intermetallic Mg3Pt2Ga4 (C2/m)
functional: DFT-r2SCAN
energy above the hull (EAH): 12 meV per atom
E_coh: 3.69 eV atom⁻¹
D(EF): 0.25 per eV per atom
bare electronic specific heat coefficient γ: 5.31 mJ/(mol K²)
crystallographic density Dx: 8.16 g cm⁻³
spin-orbit-corrected formation energy per atom: -0.581 eV atom⁻¹

CO4Zr3 (P2_1/m)
functional: PET-MAD, harmonic, at constant volume, on a structure that the potential relaxed and DFT didn't
harmonic heat capacity at 298 K by a learned potential: 151.2 J/(mol K)